First-principles data

Task: estimate the revPBE result for PbCo3N (Pm-3m) (remark: doubtful).
Answer: conventional cell volume 62.23 Å³ and number of formula units Z 1

Q: What does r²SCAN+rVV10 give for PbBaSe2 (Pmm2)?
A: The conventional cell volume (4 atoms) is 131.7 Å³.

Q: What does DFT-PBEsol give for Ga3PAsSb (Cm)?
A: The conventional cell volume is 282.3 Å³ and the number of atoms in the cell is 12.

Task: estimate the DFT-PBEsol result for zinc-blende aluminum nitride.
Answer: conventional cell volume 84.02 Å³ and number of atoms in the cell 8

Q: What does DFT-r2SCAN give for ordered La3Ga0.5Al0.5 (I4/mmm)?
A: The conventional cell volume (16 atoms) is 528.6 Å³.

Q: What does DFT-PBEsol give for GaAlCdSe4 (I-4)?
A: The conventional cell volume is 352.9 Å³, the number of atoms in the cell is 14 and the volume per atom is 25.21 Å³.

Q: What does DFT-r2SCAN give for Co3Si (Pmmn)?
A: The conventional cell volume (Z = 2) is 84.42 Å³ and the volume per atom is 10.55 Å³.

Q: What does DFT-r2SCAN give for Be3W (R-3m)?
A: The conventional cell volume (hexagonal axes) is 345.2 Å³ and the number of formula units Z is 9.

Q: What does DFT-r2SCAN give for NiMgCa4 (F-43m)?
A: The conventional cell volume is 2952 Å³ and the number of formula units Z is 16.

Q: What does DFT-PBEsol give for Ni3Cd3AlAs (Pmm2)?
A: The conventional cell volume is 122.5 Å³, the number of atoms in the cell is 8 and the volume per atom is 15.31 Å³.

Q: What does r²SCAN+SOC give for Ba4LiB3N6 (Im-3m)?
A: The conventional cell volume is 485.1 Å³ and the number of atoms in the cell is 28.

Task: estimate the DFT-PBE result for GdRh2GeSi (I4mm).
Answer: conventional cell volume 173.0 Å³ and number of atoms in the cell 10

Q: What does PET-OMat-S (machine-learned potential) give for KRuMnAs2 (I-4m2)?
A: The conventional cell volume (10 atoms) is 216.4 Å³.

Q: What does DFT-PBEsol give for Rh2FeHf3 (P4/mmm)?
A: The conventional cell volume is 97.19 Å³, the number of formula units Z is 1 and the volume per atom is 16.20 Å³.

Task: estimate the DFT-r2SCAN result for yttrium monoxide (R-3m).
Answer: conventional cell volume (hexagonal axes) 216.8 Å³ and number of formula units Z 6

Q: What does DFT-r2SCAN give for lanthanum ditelluride (P2_1/c)?
A: The conventional cell volume is 391.3 Å³ and the number of formula units Z is 4.